r2SCAN+rVV10 gives 2H-MoSe2 in P63/mmc (at 300 K) a phonon frequency at which cumulative κ_lat reaches 50% of the total of 61 cm-1 and a phonon frequency at which cumulative κ_lat reaches 90% of the total of 126 cm-1.
r2SCAN predicts that spinel zirconium(IV) nitride (at 300 K) has a phonon frequency at which cumulative κ_lat reaches 50% of the total of 58 cm-1 and a phonon frequency at which cumulative κ_lat reaches 90% of the total of 204 cm-1.
r2SCAN+U predicts that orthorhombic Co7O2(AsO6)(AsO4) in Imma, orthorhombic (at 300 K) has a phonon frequency at which cumulative κ_lat reaches 50% of the total of 63 cm-1 and a phonon frequency at which cumulative κ_lat reaches 90% of the total of 115 cm-1.
r2SCAN gives CuNb2O6 in P-1 (at 600 K) a phonon frequency at which cumulative κ_lat reaches 50% of the total of 80 cm-1 and a phonon frequency at which cumulative κ_lat reaches 90% of the total of 347 cm-1.
r2SCAN gives 4H-silicon carbide (at 300 K) a phonon frequency at which cumulative κ_lat reaches 50% of the total of 175 cm-1 and a phonon frequency at which cumulative κ_lat reaches 90% of the total of 362 cm-1.
r2SCAN gives orthorhombic Y2HfO5 in Cmcm, orthorhombic (at 600 K) a phonon frequency at which cumulative κ_lat reaches 50% of the total of 60 cm-1 and a phonon frequency at which cumulative κ_lat reaches 90% of the total of 225 cm-1.
r2SCAN+rVV10 gives trigonal Pd3P2S8 (palladium thiophosphate) in P-3m1, trigonal (at 600 K) a phonon frequency at which cumulative κ_lat reaches 50% of the total of 34 cm-1 and a phonon frequency at which cumulative κ_lat reaches 90% of the total of 207 cm-1.
r2SCAN+rVV10 gives BaMnSiSe4 in P21/m (at 300 K) a phonon frequency at which cumulative κ_lat reaches 50% of the total of 32 cm-1 and a phonon frequency at which cumulative κ_lat reaches 90% of the total of 92 cm-1.
r2SCAN predicts that D022 VPd3 in I4/mmm (at 600 K) has a phonon frequency at which cumulative κ_lat reaches 50% of the total of 85 cm-1 and a phonon frequency at which cumulative κ_lat reaches 90% of the total of 164 cm-1.
r2SCAN gives rhombohedral Gd7O12 in R-3, rhombohedral (at 300 K) a phonon frequency at which cumulative κ_lat reaches 50% of the total of 50 cm-1 and a phonon frequency at which cumulative κ_lat reaches 90% of the total of 120 cm-1.
r2SCAN gives alpha-aluminium fluoride in R-3c, rhombohedral (at 600 K) a phonon frequency at which cumulative κ_lat reaches 50% of the total of 176 cm-1 and a phonon frequency at which cumulative κ_lat reaches 90% of the total of 453 cm-1.
r2SCAN predicts that NaGaGe2O6 in C2/c (at 600 K) has a phonon frequency at which cumulative κ_lat reaches 50% of the total of 66 cm-1 and a phonon frequency at which cumulative κ_lat reaches 90% of the total of 287 cm-1.
r2SCAN predicts that rhombohedral Lu3AlO6 in R-3, rhombohedral (at 600 K) has a phonon frequency at which cumulative κ_lat reaches 50% of the total of 56 cm-1 and a phonon frequency at which cumulative κ_lat reaches 90% of the total of 121 cm-1.
r2SCAN gives tetragonal CuMgO2 in I41/amd, tetragonal (at 600 K) a phonon frequency at which cumulative κ_lat reaches 50% of the total of 79 cm-1 and a phonon frequency at which cumulative κ_lat reaches 90% of the total of 359 cm-1.
r2SCAN predicts that trigonal FePt2O6 in P-31m, trigonal (at 300 K) has a phonon frequency at which cumulative κ_lat reaches 50% of the total of 91 cm-1 and a phonon frequency at which cumulative κ_lat reaches 90% of the total of 280 cm-1.
r2SCAN predicts that orthorhombic Ba3MgGeN4 in Pnna, orthorhombic (at 600 K) has a phonon frequency at which cumulative κ_lat reaches 50% of the total of 43 cm-1 and a phonon frequency at which cumulative κ_lat reaches 90% of the total of 364 cm-1.